DFT results

- monoclinic Rb<sub>3</sub>NiO<sub>2</sub>(O<sub>2</sub>)<sub>2</sub> in C2/c, #15: r2SCAN+U net magnetic moment 3.0 μB per formula unit
- tetragonal Cs<sub>3</sub>P<sub>7</sub> in P4<sub>1</sub>, #76: DFT-r2SCAN net moment 0.00 μB/formula unit
- monoclinic Ba<sub>4</sub>Fe<sub>6</sub>ReO<sub>16</sub> in C2, #5: DFT-r2SCAN (remark: another spin order may be lower) net magnetisation per formula unit 1.00 μ_B
- rhombohedral Ti<sub>8</sub>C<sub>3</sub>N<sub>2</sub> in R-3m, #166: DFT-r2SCAN total spin moment per formula unit 0.00 μB
- monoclinic Ru<sub>2</sub>Cu<sub>4</sub>Si in Cm, #8: DFT-r2SCAN total magnetic moment 0.00 μB per formula unit
- tetragonal pentamolybdenum trisilicide in I4/mcm, #140: DFT-PBEsol M<sub>tot</sub> 0.00 μB per formula unit
- trigonal V<sub>2</sub>W<sub>2</sub>Se<sub>7</sub>Te in P3m1, #156: DFT (LDA) (remark: doubtful: the smearing may have much effect on the result; another spin order may be lower) magnetic moment 0.96 μB/formula unit
- MnCoPt2O6 in Cmmm: PBE+U total spin moment 0.00 μB/formula unit
- Rb2KAlP2 in Ibam: r2SCAN+rVV10 magnetic moment per formula unit 0.00 μB
- NdMgPO in R-3m: BEEF-vdW (remark: another spin order may be lower) magnetic moment 3.0 μB/formula unit
- orthorhombic calcium titanate: DFT-r2SCAN magnetic moment 0.00 μB per formula unit
- rhombohedral GaPF<sub>6</sub> in R-3, #148: DFT-r2SCAN net moment per formula unit 0.00 μB